Simulation summary

- orthorhombic LiC (No. 71), at 8 gigapascals: DFT-PBEsol lowest zone-centre optic mode frequency (negative when imaginary) 314.0 cm-1, κ_l,avg (300 K) 22.79 W/(m·K), mean κ_lat of the monoisotopic crystal at T = 300 K 23.39 W/(m·K)
- NbZn2 (Fd-3m): DFT-PBE lowest zone-centre optic mode frequency (negative when imaginary) 98.84 cm-1